First-principles data

When Mn2Pd5Al [No. 55] is calculated with DFT-r2SCAN, the magnetic moment is 1.17 μB/atom. When Na2CaCoCl6 [No. 146] is calculated with r²SCAN+U, the magnetic moment is 0.30 μB/atom. When Mn2FeIr2CoAl2 [P-4m2] is calculated with TM, the magnetic moment is 0.88 μB/atom. We ran DFT-r2SCAN on K2AgSnF8 [No. 2] and found that its magnetic moment is 0.00 μB/atom. When Sr5Cu2Zn [I4/mcm] is calculated with DFT-r2SCAN, the magnetic moment is 0.03 μB/atom. We ran DFT-PBEsol on Fe2Si [P-3m1] (-1% biaxial strain in the (0001) plane) and found that its magnetic moment is 0.66 μB/atom. We ran MVS on Rb2CrCl2Br2 [No. 139] (FM) and found that its magnetic moment is 0.57 μB/atom. When FeIn [No. 191] is calculated with AM05, the magnetic moment is 0.93 μB/atom. We ran DFT-r2SCAN on Sc2MoAs2S2 [No. 160] and found that its magnetic moment is 0.00 μB/atom. When TlReF6 [No. 166] is calculated with DFT-r2SCAN, the magnetic moment is 0.25 μB/atom. We ran DFT-r2SCAN on Ti2Mn [No. 139] and found that its magnetic moment is 0.38 μB/atom. When La5Ir19P12 [No. 189] is calculated with DFT-r2SCAN, the magnetic moment is 0.00 μB/atom. When NaAgRhCl6 [No. 163] is calculated with DFT-r2SCAN, the magnetic moment is 0.11 μB/atom. When Ag2HgGeTe4 [No. 82] is calculated with r²SCAN+D4, the magnetic moment is 0.00 μB/atom. When Cs2MnTe2 [No. 72] is calculated with r²SCAN+rVV10, the magnetic moment is 0.00 μB/atom. We ran DFT-r2SCAN on Sr2AgCuF8 [No. 2] and found that its magnetic moment is 0.00 μB/atom.